formula, space group, theory, result
monoclinic In5Sn4Bi2, C2/m, DFT (r2SCAN), computed fundamental gap including spin–orbit effects 0.00 eV
rhombohedral Bi2Ge2Te5, R3m, r2SCAN+rVV10, one-dimensional r.m.s. amplitude of vibration of bismuth atoms at 298 K 0.117 Å; one-dimensional r.m.s. amplitude of vibration of germanium atoms at 298 K 0.123 Å; one-dimensional r.m.s. amplitude of vibration of tellurium atoms at 298 K 0.111 Å